- Al4CO4 in Cm: r2SCAN Fröhlich polaron coupling constant α_e of conduction-band electrons 1.09, large electron polaron binding energy 111.5 meV, Fröhlich coupling constant for holes 5.01, optical dielectric constant entering the Fröhlich polaron model 3.13, static dielectric constant used in the polaron calculation 5.9, mean longitudinal optical phonon energy ħω_LO 101 meV
- BiNbO6Ra2 in I4/m: r2SCAN Fröhlich polaron coupling constant α_e of conduction-band electrons 2.71, large electron polaron binding energy 192.7 meV
- Br4Mg5Sb2 in C2: r2SCAN+rVV10 Fröhlich polaron coupling constant α_e of conduction-band electrons 0.99, large electron polaron binding energy 28.1 meV, mean longitudinal optical phonon energy ħω_LO 28 meV, static dielectric constant used in the polaron calculation 7.5
- Br3GeIn in R3c: r2SCAN+rVV10 Fröhlich polaron coupling constant α_e of conduction-band electrons 2.72, large electron polaron binding energy 51.5 meV, large hole polaron binding energy 28.5 meV, mean longitudinal optical phonon energy ħω_LO 18 meV, static dielectric constant used in the polaron calculation 27.4
- KPSr in P-62m: r2SCAN+rVV10 Fröhlich polaron coupling constant α_e of conduction-band electrons 1.05, large electron polaron binding energy 31.8 meV, Fröhlich coupling constant for holes 1.66, large hole polaron binding energy 51.5 meV, mean longitudinal optical phonon energy ħω_LO 30 meV, static dielectric constant used in the polaron calculation 12.1